Calculated properties

## ZrPdAg (P4/nmm, No. 129)
r2SCAN meta-GGA results
density of states within about 0.2 eV of the Fermi energy: 0.585 states/eV per atom
directionally averaged bare plasma frequency: 3.769 eV
in-plane Drude plasma frequency: 4.000 eV
intraband plasma energy for polarisation parallel to the c axis: 3.259 eV
mean ρ_0 × λ over crystal directions: 17.13 10⁻¹⁶ Ω m²
bulk resistivity × MFP, basal plane: 15.01 10⁻¹⁶ Ω m²